Simulation summary

ZnTiN2 [I-42d], (110) surface, ending in ZnTiN2 over ZnTiN2, from the bulk band edges by HSE06 hybrid DFT -> E_vac − E_CBM 2.46 eV
Hf2MoO6 [#2], (010) slab, terminated by Hf over O, from the bulk band edges by HSE06 hybrid DFT -> E_vac − E_CBM 4.52 eV
ScInW2O8 [#164], (01-12) slab, terminated by O over O, from the bulk band edges by HSE06 hybrid DFT -> E_vac − E_CBM 3.15 eV
InNbF6 [#225], (100) slab, terminated by F over InNbF4, from the bulk band edges by HSE06 hybrid DFT -> E_vac − E_CBM 3.67 eV
AgAlTeSe [#9], (010) slab, terminated by AlSe over AgTe, from the bulk band edges by r2SCAN+rVV10 -> E_vac − E_CBM 3.98 eV
Pb2PdCl6 [#14], (001) slab, slab thickness = 12.1 Å by HISS+SOC -> E_vac − E_CBM 4.21 eV
ordered HfS0.5Se1.5, 2D sheet by HSE03 -> E_vac − E_CBM 4.88 eV
KH2PO4 [Fdd2], (010) surface, ending in H over O and O, from the bulk band edges by HSE06 hybrid DFT -> E_vac − E_CBM 0.35 eV
alpha-LiErO2, (001) slab, terminated by O over LiEr, from the bulk band edges by r2SCAN meta-GGA (remark: 4f levels left out) -> E_vac − E_CBM -0.48 eV
BaSbSe2F [#2], (012) slab, terminated by SbSe (out of SbSe2) over Se (out of SbSe2) and Ba, from the bulk band edges by r2SCAN+rVV10 -> E_vac − E_CBM 3.81 eV
AgInP2Se6 [#163], 2D sheet, 2L by HSE06+D3 -> E_vac − E_CBM 4.29 eV
Ga3SeS2 [#8], 2D sheet, 1L nanosheet by r2SCAN+D3(BJ) (remark: doubtful) -> E_vac − E_CBM 3.45 eV
GaTeSiAs [#156], 2D sheet, 1L nanosheet by r2SCAN+D4 (remark: doubtful) -> E_vac − E_CBM 4.09 eV
tetragonal yttrium niobate, (001) slab, slab thickness = 13.6 Å by HSE06 hybrid DFT -> E_vac − E_CBM 2.93 eV
beta-zinc diphosphide, (001) slab, terminated by P over P and ZnP, from the bulk band edges by HSE06 hybrid DFT -> E_vac − E_CBM 3.99 eV
strontium hexafluorogermanate [#166], (11-20) slab, slab thickness = 7.1 Å by r2SCAN meta-GGA -> E_vac − E_CBM 2.97 eV
type-I clathrate silicon [#223], (211) slab, terminated by a half-occupied layer of Si over a half-occupied layer of Si, a half-occupied layer of Si and Si, from the bulk band edges by HSE06 hybrid DFT -> E_vac − E_CBM 4.02 eV [measured: Si (diamond, Fd-3m): surface electron affinity 4.05 eV (300 K)]
half-Heusler TiRhSb, (100) slab, terminated by TiSb over Rh, from the bulk band edges by HSE06 hybrid DFT -> E_vac − E_CBM 2.97 eV
SrCoRuO6 [#149], (10-11) slab, terminated by a half-occupied layer of O over Co, from the bulk band edges by r2SCAN+U -> E_vac − E_CBM 5.24 eV
LaGaO3 [Pm-3m], (221) surface, ending in half a plane of GaO2 over LaO, from the bulk band edges by HSE06 hybrid DFT -> E_vac − E_CBM 1.60 eV
CsVSe2 [C2/c], (001) surface, 10.6 Å film by r2SCAN meta-GGA -> E_vac − E_CBM 3.93 eV
6H-zinc sulfide, (21-30) slab, terminated by a half-occupied layer of ZnS over ZnS, from the bulk band edges by r2SCAN meta-GGA -> E_vac − E_CBM 3.62 eV [measured: ZnS (phase not stated): surface electron affinity 3.8 eV]
K2Te3 [Pnma], (201) surface, ending in 2 Te over Te, from the bulk band edges by r2SCAN+rVV10 -> E_vac − E_CBM 3.54 eV
ScIn(BO3)2 [#148], (01-12) slab, terminated by a half-occupied layer of O over a half-occupied layer of B2O2, a half-occupied layer of O and ScIn, from the bulk band edges by HSE06 hybrid DFT -> E_vac − E_CBM 3.09 eV